C17H13NO [P-1] by r2SCAN+rVV10 → electrons per atom (filled shells, N 2p) 3.6, band centre from the valence band top (filled shells, N 2p) -3.40 eV